Simulation summary

Within PBEsol+DMFT, the (1 1 0) surface plane of Rh3NbTi2 (P4/mmm) (4.1 Å film) is found to have an electronic specific heat coefficient of 23.130 mJ/(mol K²). Pt5Ni7 (Pmmm) was studied in r2SCAN, where its E above hull equals 36 meV/atom, its crystal binding energy relative to isolated atoms equals 5.16 eV per atom, its electronic density of states at the Fermi level N(EF) equals 1.07 per eV per atom, its bare electronic specific heat coefficient γ equals 30.4 mJ/(mol K²), its density equals 15 g/cc and its ΔEf with SOC equals -0.075 eV per atom. FeYB (P4/nmm) (at 8 GPa) was studied in PBEsol+DMFT, where its electronic specific heat coefficient equals 8.928 mJ/(mol K²). Bi2RhTi4 (I4/mcm) was studied in r2SCAN, where its E above hull equals 22 meV/atom, its crystal binding energy relative to isolated atoms equals 4.51 eV per atom, its electronic density of states at the Fermi level N(EF) equals 0.39 per eV per atom, its bare electronic specific heat coefficient γ equals 6.44 mJ/(mol K²), its density equals 8.32 g/cc and its ΔEf with SOC equals -0.381 eV per atom.